HSE06+SOC run on monoclinic Ba2 Ga1 P1 Sn1 (space group P21/m) finished: intrinsic conductivity normalised by the scattering time τ along the axis of highest σ at 300 K = 0.057 ×10¹⁸ per Ω m s, intrinsic conductivity normalised by the scattering time τ along the axis of highest σ at 600 K = 1.6 ×10¹⁸ per Ω m s, intrinsic conductivity normalised by the scattering time τ along the axis of highest σ at 900 K = 6.0 ×10¹⁸ per Ω m s, relaxation-time-normalized conductivity at 300 K (undoped, second-highest principal value) = 0.017 ×10¹⁸ per Ω m s, relaxation-time-normalized conductivity at 600 K (undoped, second-highest principal value) = 0.44 ×10¹⁸ per Ω m s, relaxation-time-normalized conductivity at 900 K (undoped, second-highest principal value) = 1.5 ×10¹⁸ per Ω m s
r2SCAN+U run on CaFe3O(PO4)3 (space group P21/m) finished: Bader partial charge averaged over Ca sites = 1.69 e, Bader partial charge averaged over Fe sites = 2.01 e, Bader partial charge averaged over P sites = 3.89 e, Bader partial charge averaged over O sites = -1.49 e